MnTe (manganese monotelluride) (P6_3/mmc, no. 194) / PBEsol / cell volume V (Z = 2) 84.58 Å³ / volume per atom 21.14 Å³
VTaS4 (P2/c) / r2SCAN / unit cell volume 219.5 Å³ / number of formula units Z 2